Computed values

trigonal Ta6CN2 in No. 162; r²SCAN+rVV10; exothermicity of the reaction with Mg(s): 0.00 eV per Mg atom; first-step mass gain due to Mg uptake: 0.0 %